According to r²SCAN, AuZn2Sn (Cm) has a states at the Fermi level per eV per atom of its element (Au 5d) of 0.073, a states at the Fermi level per eV per atom of its element (Zn 3d) of 0.009, a states at the Fermi level per eV per atom of its element (Sn 5s) of 0.050 and a states at the Fermi level per eV per atom of its element (Sn 5p) of 0.53.
According to r²SCAN, Nb6RhPt (Pm-3) has a states at the Fermi level per eV per atom of its element (Nb 4d) of 0.93, a states at the Fermi level per eV per atom of its element (Rh 4d) of 0.51 and a states at the Fermi level per eV per atom of its element (Pt 5d) of 0.51.